{"compound": "GaB4O6N", "space_group": "P63mc", "method": "DFT-r2SCAN", "density [g/cm3]": 3.95, "signed distance to the hull of all other phases (positive above) [meV atom⁻¹]": -23, "atomization energy per atom [eV atom⁻¹]": 6.41}
{"compound": "orthorhombic Zr2Ir2Zn intermetallic", "space_group": "Immm", "method": "DFT-r2SCAN", "density [g/cm3]": 11.74, "atomization energy per atom [eV atom⁻¹]": 6.21, "DOS(EF) [per eV per atom]": 0.84}
{"compound": "rhombohedral tantalum carbide (Ta3C2)", "space_group": "R-3m", "method": "r2SCAN+rVV10", "density [g/cm3]": 14.90, "signed distance to the hull of all other phases (positive above) [meV atom⁻¹]": 3, "atomization energy per atom [eV atom⁻¹]": 8.82, "DOS(EF) [per eV per atom]": 0.24}
{"compound": "monoclinic cesium rubidium molybdenum oxide (Cs2Rb2MoO5)", "space_group": "C2", "method": "DFT-r2SCAN", "density [g/cm3]": 4.58, "signed distance to the hull of all other phases (positive above) [meV atom⁻¹]": 24, "atomization energy per atom [eV atom⁻¹]": 4.23}
{"compound": "Heusler LiIrGa2", "method": "DFT-r2SCAN", "density [g/cm3]": 10.27, "signed distance to the hull of all other phases (positive above) [meV atom⁻¹]": -9, "atomization energy per atom [eV atom⁻¹]": 4.13, "DOS(EF) [per eV per atom]": 0.36}
{"compound": "hexagonal titanium molybdenum gallium hydride (Ti3Mo2Ga3H)", "space_group": "P6_3/mcm", "method": "DFT-PBE", "density [g/cm3]": 6.98, "signed distance to the hull of all other phases (positive above) [meV atom⁻¹]": 22, "atomization energy per atom [eV atom⁻¹]": 4.65, "DOS(EF) [per eV per atom]": 0.87}
{"compound": "orthorhombic PtGeS", "space_group": "Pmn2_1", "method": "DFT-r2SCAN", "density [g/cm3]": 9.39, "signed distance to the hull of all other phases (positive above) [meV atom⁻¹]": 33, "atomization energy per atom [eV atom⁻¹]": 4.82}
{"compound": "rock-salt tin telluride", "space_group": "Fm-3m", "lab value": "density 6.407 g/cm³ (cubic, polycrystal, main phase of sintered pellet with SnO2 and Te, powder XRD Rietveld), cohesive energy 568 kJ/mol, or 2.94 eV per atom (heats of formation)", "method": "DFT-r2SCAN", "density [g/cm3]": 6.33, "signed distance to the hull of all other phases (positive above) [meV atom⁻¹]": -104, "atomization energy per atom [eV atom⁻¹]": 3.03}